[rigid-ion Morse (force field)] MgFe2O4 [I41/amd] (remark: doubtful): conventional cell volume (Z = 4) = 289.4 Å³
[PBE+D3(BJ)] In₃P₂Sb [P3m1]: unit cell volume (Z = 1) = 170.3 Å³, volume per atom = 28.38 Å³
[PBEsol] La₂Pd₆In [P3̄m1]: unit cell volume = 175.4 Å³, number of atoms in the cell = 9, volume per atom = 19.49 Å³
[r2SCAN+rVV10] Li₁₁Ta₃O₉F₄ [Cm]: unit-cell volume = 986.0 Å³, number of formula units Z = 4, volume per atom = 9.130 Å³
[HSE06] Ba3Sr2PbO6 [C2]: unit cell volume = 465.4 Å³, number of formula units Z = 2
[r²SCAN] Hf4CoAg [P4/mmm]: unit cell volume (6 atoms) = 114.8 Å³
[r2SCAN+rVV10] Au₃InAl₂ [P4/mmm]: volume of the conventional unit cell = 105.6 Å³, number of atoms in the cell = 6
[r2SCAN+rVV10] PuIBr [C2/m]: unit cell volume (Z = 4) = 416.2 Å³